DFT results

| formula | symmetry | functional | states at Fermi level with spin-orbit coupling [per eV per atom] | cohesive energy with spin-orbit coupling [eV/atom] |
|---|---|---|---|---|
| orthorhombic Zr3Pt3ZnAl2 | Amm2 | r2SCAN | 0.53 | 5.61 |